Simulation summary

| crystal | symmetry | theory | energy above hull [meV/atom] | cohesive energy [eV/atom] | states at Fermi level [per eV per atom] | unenhanced Sommerfeld coefficient [mJ/(mol K²)] | density [g/cm³] |
|---|---|---|---|---|---|---|---|
| Al₂La₅Se₂ | Cmce | r2SCAN+rVV10 | 83 | 4.92 | 0.92 | 19.53 | 5.78 |